Calculations on NaCaNi2Ti8N12 (space group C2/m, No. 12) (double counting: fixed, bands: pbesol, kelvin: 600) with PBEsol+DMFT at 600 K with a fixed double counting yield a magnetic ions' share of the states at the poorer edge of the gap by DMFT, taken as 0 if there is no gap or a wide band sets it of 0.00 %.
With PBEsol+DMFT at 600 K with a fixed double counting, we obtain for CoNiCu (space group P-3m1) (double counting: fixed, bands: pbesol, kelvin: 600) a magnetic ions' share of the states at the poorer edge of the gap by DMFT, taken as 0 if there is no gap or a wide band sets it of 0.00 %.
With r2SCAN+DMFT at 600 K with a fixed double counting, we obtain for LiNbFe2SiP (space group P4/nmm) (double counting: fixed, bands: r2scan, kelvin: 600) a magnetic ions' share of the states at the poorer edge of the gap by DMFT, taken as 0 if there is no gap or a wide band sets it of 0.00 %.
With PBEsol+DMFT at 600 K with a fixed double counting, we obtain for Sc3MnNi8 (space group R3m, No. 160) a magnetic ions' share of the states at the poorer edge of the gap by DMFT, taken as 0 if there is no gap or a wide band sets it of 0.00 %.
Calculations on Cs3PdPb4 (space group Pmmn, No. 59) with r2SCAN+DMFT at 600 K with a fixed double counting yield a magnetic ions' share of the states at the poorer edge of the gap by DMFT, taken as 0 if there is no gap or a wide band sets it of 0.00 %.
With r2SCAN+DMFT at 600 K with a fixed double counting, we obtain for ScTi7Fe8 (space group Pm-3m, No. 221) (double counting: fixed, bands: r2scan, kelvin: 600) a magnetic ions' share of the states at the poorer edge of the gap by DMFT, taken as 0 if there is no gap or a wide band sets it of 0.00 %.
With PBEsol+DMFT at 600 K with a fixed double counting, we obtain for Nb2FeB2 (space group P4/mbm, No. 127) a magnetic ions' share of the states at the poorer edge of the gap by DMFT, taken as 0 if there is no gap or a wide band sets it of 0.00 %.
Calculations on PtTi3N2 (space group P6_3/mmc, No. 194) with r2SCAN+DMFT at 600 K yield a magnetic ions' share of the states at the poorer edge of the gap by DMFT, taken as 0 if there is no gap or a wide band sets it of 0.00 %.